Computed values

BEEF-vdW predicts that MoAs2 [P-6m2] has a conventional cell volume (3 atoms) of 58.64 Å³.